r²SCAN gives VPdAu2 (space group P21/m) a V-projected spin moment magnitude from a calculation with spin-orbit coupling of 2.09 μB.
HSE06+BSE predicts that ScAsO3 (space group R3m) (lattice fixed to that of YAsO3) has a lowest direct exciton binding energy of 1.131 eV, an optical gap (lowest bright exciton) of 4.095 eV and a n at 589 nm including e–h interaction of 2.152.
r²SCAN gives magnesium tantalate (space group Pbcn) (at a temperature of 300 K) a lattice thermal conductivity κL of an individual 100 nm crystallite along the a axis of 3.1 W/(m·K), a κL along b in a single 100 nm grain of 3.7 W/(m·K) and a c-axis κph within one 100 nm crystallite of 6.0 W/(m·K).
r²SCAN with spin–orbit coupling predicts that chalcopyrite CuBSe2 has an intrinsic a-axis thermopower at 900 K of -354 μV K⁻¹ and a Seebeck coefficient along c at zero doping and T = 900 K of -203 μV K⁻¹.
r²SCAN+rVV10 predicts that RbTbZnTe3 (space group Cmcm) (remark: 4f levels left out) has an energy above the convex hull of 0.0 meV/atom, a ρ_calc of 5.66 g/cm3 and an E_form (SOC) of -1.272 eV per atom.
r²SCAN gives Sr2NiRh3As4 (space group P-4m2) an imaginary part of the interband dielectric function at 0.5 eV of 59, an imaginary part of the interband dielectric function at 0.75 eV of 39, an imaginary part of the interband dielectric function at 1 eV of 32, an imaginary part of the interband dielectric function at 1.25 eV of 22, an imaginary part of the interband dielectric function at 1.5 eV of 15 and an imaginary part of the interband dielectric function at 2 eV of 9.4.
r²SCAN gives LuFeH5 (space group Cmcm) a second-order elastic constant C11 of 219 GPa, a second-order elastic constant C12 of 47.4 GPa, a second-order elastic constant C13 of 48.3 GPa, a second-order elastic constant C22 of 165 GPa, a second-order elastic constant C23 of 31.2 GPa and a second-order elastic constant C33 of 224 GPa.
r²SCAN predicts that TaNbW (space group Fmm2) has an unscreened Drude ħω_p of 7.61 eV, a smallest principal Drude plasma energy ħω_p of 7.24 eV, a lowest plasmon energy ħω_pl of 23.22 eV, a −ε′/ε″ (633 nm) of 0.08, a solar absorptivity of the opaque material of 34 % and a luminous transmittance T_lum for a 10 nm thin film of 22 %.
PBEsol gives La2Fe2Al2C (space group C2/m) (ε_biax = -0.8% in the (001) plane) a lowest zone-center optical phonon frequency (negative if imaginary) of 103.2 1/cm.
r²SCAN gives Ba5O(PO4)3 (space group P63/m) a shortest P–O bond length of 1.55 Å and a shortest Ba–O bond length of 2.63 Å.
r²SCAN+rVV10 predicts that C17H12N2O4 (space group P-1) has a valence-band separation Ev1 − Ev2 of 0.20 eV.
r²SCAN gives GaAlO3 (space group R32) a temperature derivative of the energy gap at 300 K of -0.81 meV/K, a ΔEg(ZPR) of -668 meV, a band gap renormalization at 300 K of -780 meV, a band gap shift ΔEg at 300 K relative to 0 K of -112 meV and an average ion-clamped dielectric constant of 3.50.
r²SCAN with spin–orbit coupling gives YAg3Se3 (space group R-3) (remark: The undoped crystal's own electrons and holes change the coefficient by 10 μV/K or more up to 10¹⁸ per cm³ at 900 K, and the second set's often at heavier doping and lower temperature too. Those values hang on the gap, and on giving electrons and holes the same relaxation time. r2SCAN usually makes a gap too narrow. HSE06 gives these bands a gap of 1.49 eV) an intrinsic S at 600 K of -587 μV K⁻¹ and an intrinsic S at 900 K of -402 μV K⁻¹.
HSE06 predicts that CoPdPt2Ni4Ge2Si2 (space group I4mm) has a theoretical band gap of 0.00 eV.
r²SCAN with HSE06 band edges predicts that nitrogen at the oxygen position in barium magnesium niobate (space group P-3m1) (Wyckoff position 3e at (0.5, 0, 0)) has a N_unpaired (q = +2) of 1, a N_unpaired (q = +1) of 0.00, a N_unpaired (q = 0) of 1 and a N_unpaired (q = -1) of 0.00.
HSE06 gives the In3Al2P2As3 (100) surface (space group Imm2) (8.2 Å thin film) a theoretical lowest direct bandgap of 1.960 eV.
PET-OMat-S+D3(BJ) (machine-learned potential) gives Ba3ZrTi2O9 (space group Amm2) (ε_biax = +1% in the (001) plane) an atomic volume of 13.8 Å³ per atom.
r²SCAN gives Ni3Pt3Ga2 (space group Pmmm) a density of states at the Fermi energy including spin-orbit interaction of 0.47 per eV per atom.
r²SCAN gives K3ReO2(CN)4 (space group P-1) a shortest C–N bond length of 1.16 Å, a shortest Re–O bond length of 1.79 Å and a shortest K–O bond length of 2.79 Å.
HSE06 gives RbCuBr6 (space group P-1) a theoretical Eg (direct) of 0.94 eV and a theoretical energy gap including spin-orbit interaction of 0.66 eV.
r²SCAN+U gives RaGdCuO2(BO3) (space group P4bm) an absolute value of the nuclear quadrupole coupling constant of boron of 2.74 MHz and a B NQR frequency ν_NQR (highest line) of 1.37 MHz.
WC predicts that KYS2 (space group R-3m) (+1% biaxial strain in the (11-20) plane) has a lowest zone-center optical phonon frequency (negative if imaginary) of 101.3 1/cm.
r²SCAN gives CrTeS (space group F-43m) a phonon contribution to the Helmholtz free energy (T = 50 K) of 33 meV/atom, a phonon contribution to the Helmholtz free energy (T = 100 K) of 29 meV/atom, a phonon contribution to the Helmholtz free energy (T = 200 K) of 8 meV/atom, a phonon contribution to the Helmholtz free energy (T = 298 K) of -23 meV/atom, a phonon contribution to the Helmholtz free energy (T = 600 K) of -159 meV/atom and a phonon contribution to the Helmholtz free energy (T = 1000 K) of -399 meV/atom.
r²SCAN gives La3SiO2N3 (space group Fmm2) a valence-band separation Ev1 − Ev2 of 1.01 eV.